DFT results

## tetragonal PdSc2YO (space group P4/mmm, #123)
r2SCAN results
unscreened free-carrier plasma energy ħω_p: 3.20 eV
smallest principal Drude plasma energy ħω_p: 3.04 eV
lowest plasmon excitation energy: 8.11 eV
solar absorptance α_s (opaque): 50 %
VLT (10 nm film): 34 %
hyperbolic bandwidth: 0.00 eV

## tetragonal NbTi2Si2 (space group P4/mbm, #127)
r2SCAN results
unscreened free-carrier plasma energy ħω_p: 3.50 eV
smallest principal Drude plasma energy ħω_p: 3.29 eV
lowest plasmon excitation energy: 19.16 eV
solar absorptance α_s (opaque): 45 %
VLT (10 nm film): 24 %
hyperbolic bandwidth: 0.00 eV

## orthorhombic Ga5Cu3Ca (space group Cmcm, #63)
r2SCAN results
unscreened free-carrier plasma energy ħω_p: 4.54 eV
smallest principal Drude plasma energy ħω_p: 4.06 eV
lowest plasmon excitation energy: 13.70 eV
negative of the ratio of the real to the imaginary part of the permittivity at 633 nm: 0.31
solar absorptance α_s (opaque): 33 %
VLT (10 nm film): 15 %

## Pd8Ge2P (space group C2/m)
r2SCAN results
unscreened free-carrier plasma energy ħω_p: 4.44 eV
smallest principal Drude plasma energy ħω_p: 3.45 eV
negative of the ratio of the real to the imaginary part of the permittivity at 633 nm: 0.04
solar absorptance α_s (opaque): 43 %
VLT (10 nm film): 24 %
hyperbolic bandwidth: 0.00 eV

## Ti8Al4CO3 (space group P-3m1)
r2SCAN results
unscreened free-carrier plasma energy ħω_p: 2.48 eV
smallest principal Drude plasma energy ħω_p: 1.21 eV
lowest plasmon excitation energy: 15.92 eV
solar absorptance α_s (opaque): 46 %
VLT (10 nm film): 23 %
hyperbolic bandwidth: 0.00 eV

## hexagonal Ru3YbB2 (space group P6/mmm, #191)
r2SCAN results
unscreened free-carrier plasma energy ħω_p: 4.20 eV
smallest principal Drude plasma energy ħω_p: 3.83 eV
negative of the ratio of the real to the imaginary part of the permittivity at 633 nm: 0.10
solar absorptance α_s (opaque): 37 %
VLT (10 nm film): 32 %
average interband dielectric loss factor ε″ over the 800–2500 nm band: 50

## hexagonal Al12Pt7La2 (space group P-6, #174)
r2SCAN results
unscreened free-carrier plasma energy ħω_p: 3.37 eV
smallest principal Drude plasma energy ħω_p: 2.04 eV
lowest plasmon excitation energy: 16.10 eV
solar absorptance α_s (opaque): 42 %
VLT (10 nm film): 27 %
hyperbolic bandwidth: 0.00 eV

## tetragonal Ag4SbS5 (space group I4/m, #87)
r2SCAN results
unscreened free-carrier plasma energy ħω_p: 3.43 eV
smallest principal Drude plasma energy ħω_p: 2.43 eV
lowest plasmon excitation energy: 17.41 eV
solar absorptance α_s (opaque): 52 %
VLT (10 nm film): 59 %
hyperbolic bandwidth: 0.00 eV

## rhombohedral ZnPt2Ca (space group R-3m, #166)
r2SCAN results
unscreened free-carrier plasma energy ħω_p: 3.50 eV
smallest principal Drude plasma energy ħω_p: 3.19 eV
lowest plasmon excitation energy: 12.33 eV
negative of the ratio of the real to the imaginary part of the permittivity at 633 nm: 0.03
solar absorptance α_s (opaque): 39 %
VLT (10 nm film): 25 %

## trigonal ZnCo2CaGe2 (space group P-3m1, #164)
r2SCAN results
unscreened free-carrier plasma energy ħω_p: 4.35 eV
smallest principal Drude plasma energy ħω_p: 2.29 eV
lowest plasmon excitation energy: 15.74 eV
negative of the ratio of the real to the imaginary part of the permittivity at 633 nm: 0.15
solar absorptance α_s (opaque): 48 %
VLT (10 nm film): 35 %

## tetragonal Co3Ti2Zr (space group P4/mmm, #123)
r2SCAN results
unscreened free-carrier plasma energy ħω_p: 4.10 eV
smallest principal Drude plasma energy ħω_p: 3.17 eV
lowest plasmon excitation energy: 15.78 eV
solar absorptance α_s (opaque): 47 %
VLT (10 nm film): 21 %
hyperbolic bandwidth: 0.00 eV

## SrCu2Ga2 (space group I4/mmm)
r2SCAN results
unscreened free-carrier plasma energy ħω_p: 6.25 eV
smallest principal Drude plasma energy ħω_p: 4.77 eV
lowest plasmon excitation energy: 12.50 eV
negative of the ratio of the real to the imaginary part of the permittivity at 633 nm: 1.4
solar absorptance α_s (opaque): 27 %
VLT (10 nm film): 33 %

## Pd6Cu3Ag2 (space group R-3m)
r2SCAN results
unscreened free-carrier plasma energy ħω_p: 6.10 eV
smallest principal Drude plasma energy ħω_p: 5.00 eV
negative of the ratio of the real to the imaginary part of the permittivity at 633 nm: 0.60
solar absorptance α_s (opaque): 31 %
VLT (10 nm film): 28 %
hyperbolic bandwidth: 0.00 eV

## orthorhombic GaCu2Pt3 (space group Cmmm, #65)
r2SCAN results
unscreened free-carrier plasma energy ħω_p: 6.33 eV
smallest principal Drude plasma energy ħω_p: 5.57 eV
negative of the ratio of the real to the imaginary part of the permittivity at 633 nm: 0.23
solar absorptance α_s (opaque): 35 %
VLT (10 nm film): 26 %
hyperbolic bandwidth: 0.00 eV

## cubic Pt2TiMg3 (space group Fd-3m, #227)
r2SCAN results
unscreened free-carrier plasma energy ħω_p: 2.66 eV
lowest plasmon excitation energy: 12.06 eV
negative of the ratio of the real to the imaginary part of the permittivity at 633 nm: 0.09
solar absorptance α_s (opaque): 41 %
VLT (10 nm film): 18 %
average interband dielectric loss factor ε″ over the 800–2500 nm band: 35

## monoclinic Ag4Pd3 (space group C2/m, #12)
r2SCAN results
unscreened free-carrier plasma energy ħω_p: 6.00 eV
smallest principal Drude plasma energy ħω_p: 5.50 eV
negative of the ratio of the real to the imaginary part of the permittivity at 633 nm: 0.51
solar absorptance α_s (opaque): 34 %
VLT (10 nm film): 30 %
hyperbolic bandwidth: 0.00 eV

## YMg2Rh4Sn (space group R-3m)
r2SCAN results
unscreened free-carrier plasma energy ħω_p: 3.71 eV
smallest principal Drude plasma energy ħω_p: 3.57 eV
lowest plasmon excitation energy: 14.61 eV
negative of the ratio of the real to the imaginary part of the permittivity at 633 nm: 0.04
solar absorptance α_s (opaque): 43 %
VLT (10 nm film): 27 %

## monoclinic Sn2Au4Ca3 (space group C2/m, #12)
r2SCAN results
unscreened free-carrier plasma energy ħω_p: 4.08 eV
smallest principal Drude plasma energy ħω_p: 2.88 eV
lowest plasmon excitation energy: 11.48 eV
negative of the ratio of the real to the imaginary part of the permittivity at 633 nm: 0.18
solar absorptance α_s (opaque): 41 %
VLT (10 nm film): 29 %

## orthorhombic Rh2Sc7Te2 (space group Imm2, #44)
r2SCAN results
unscreened free-carrier plasma energy ħω_p: 1.51 eV
smallest principal Drude plasma energy ħω_p: 0.97 eV
lowest plasmon excitation energy: 14.73 eV
solar absorptance α_s (opaque): 51 %
VLT (10 nm film): 40 %
hyperbolic bandwidth: 0.00 eV

## orthorhombic In3Pd4Sr2 (space group Cmce, #64)
r2SCAN results
unscreened free-carrier plasma energy ħω_p: 3.67 eV
smallest principal Drude plasma energy ħω_p: 3.49 eV
lowest plasmon excitation energy: 11.34 eV
negative of the ratio of the real to the imaginary part of the permittivity at 633 nm: 0.71
solar absorptance α_s (opaque): 34 %
VLT (10 nm film): 39 %

## trigonal Al2YGe2 (space group P-3m1, #164)
r2SCAN results
unscreened free-carrier plasma energy ħω_p: 4.78 eV
smallest principal Drude plasma energy ħω_p: 1.83 eV
lowest plasmon excitation energy: 15.39 eV
onset of interband transitions: 0.33 eV
solar absorptance α_s (opaque): 49 %
VLT (10 nm film): 28 %

## tetragonal Ir2CoFeTa2Mg2 (space group P-4m2, #115)
r2SCAN results
unscreened free-carrier plasma energy ħω_p: 3.38 eV
smallest principal Drude plasma energy ħω_p: 3.12 eV
lowest plasmon excitation energy: 16.31 eV
solar absorptance α_s (opaque): 49 %
VLT (10 nm film): 22 %
hyperbolic bandwidth: 0.00 eV

## monoclinic GaPt2Mg3Ca2 (space group Cm, #8)
r2SCAN results
unscreened free-carrier plasma energy ħω_p: 4.10 eV
smallest principal Drude plasma energy ħω_p: 2.68 eV
lowest plasmon excitation energy: 10.09 eV
negative of the ratio of the real to the imaginary part of the permittivity at 633 nm: 0.86
solar absorptance α_s (opaque): 33 %
VLT (10 nm film): 39 %

## tetragonal GaPd4Mg5 (space group P4/mmm, #123)
r2SCAN results
unscreened free-carrier plasma energy ħω_p: 6.44 eV
smallest principal Drude plasma energy ħω_p: 5.89 eV
lowest plasmon excitation energy: 7.97 eV
negative of the ratio of the real to the imaginary part of the permittivity at 633 nm: 1.3
solar absorptance α_s (opaque): 22 %
VLT (10 nm film): 35 %

## tetragonal Zn2NiTi3 (space group P4/mmm, #123)
r2SCAN results
unscreened free-carrier plasma energy ħω_p: 2.82 eV
smallest principal Drude plasma energy ħω_p: 1.53 eV
lowest plasmon excitation energy: 14.82 eV
solar absorptance α_s (opaque): 46 %
VLT (10 nm film): 26 %
hyperbolic bandwidth: 0.00 eV

## tetragonal GaZn4Ag3 (space group P4/mmm, #123)
r2SCAN results
unscreened free-carrier plasma energy ħω_p: 8.64 eV
smallest principal Drude plasma energy ħω_p: 8.30 eV
lowest plasmon excitation energy: 10.65 eV
negative of the ratio of the real to the imaginary part of the permittivity at 633 nm: 1.9
solar absorptance α_s (opaque): 15 %
VLT (10 nm film): 19 %

## rhombohedral CuIr2Y4 (space group R-3m, #166)
r2SCAN results
unscreened free-carrier plasma energy ħω_p: 4.27 eV
smallest principal Drude plasma energy ħω_p: 4.00 eV
lowest plasmon excitation energy: 11.96 eV
negative of the ratio of the real to the imaginary part of the permittivity at 633 nm: 0.18
solar absorptance α_s (opaque): 47 %
VLT (10 nm film): 37 %

## tetragonal Sn2AuRh2 (space group P4/mbm, #127)
r2SCAN results
unscreened free-carrier plasma energy ħω_p: 4.37 eV
lowest plasmon excitation energy: 12.15 eV
solar absorptance α_s (opaque): 49 %
VLT (10 nm film): 26 %
hyperbolic bandwidth: 0.00 eV
average interband dielectric loss factor ε″ over the 800–2500 nm band: 21

## tetragonal SnPd6Sc (space group P4/mmm, #123)
r2SCAN results
unscreened free-carrier plasma energy ħω_p: 3.83 eV
smallest principal Drude plasma energy ħω_p: 3.73 eV
negative of the ratio of the real to the imaginary part of the permittivity at 633 nm: 0.04
solar absorptance α_s (opaque): 40 %
VLT (10 nm film): 17 %
hyperbolic bandwidth: 0.00 eV

## orthorhombic InAg3La2 (space group Fmmm, #69)
r2SCAN results
unscreened free-carrier plasma energy ħω_p: 3.42 eV
smallest principal Drude plasma energy ħω_p: 3.32 eV
lowest plasmon excitation energy: 10.71 eV
negative of the ratio of the real to the imaginary part of the permittivity at 633 nm: 0.70
solar absorptance α_s (opaque): 37 %
VLT (10 nm film): 36 %

## cubic ZnNiCoSc (space group F-43m, #216)
r2SCAN results
unscreened free-carrier plasma energy ħω_p: 3.74 eV
lowest plasmon excitation energy: 14.42 eV
negative of the ratio of the real to the imaginary part of the permittivity at 633 nm: 0.20
solar absorptance α_s (opaque): 41 %
VLT (10 nm film): 24 %
average interband dielectric loss factor ε″ over the 800–2500 nm band: 37

## monoclinic Zn2IrMg2 (space group C2/c, #15)
r2SCAN results
unscreened free-carrier plasma energy ħω_p: 4.21 eV
smallest principal Drude plasma energy ħω_p: 3.17 eV
lowest plasmon excitation energy: 14.68 eV
negative of the ratio of the real to the imaginary part of the permittivity at 633 nm: 0.17
solar absorptance α_s (opaque): 41 %
VLT (10 nm film): 28 %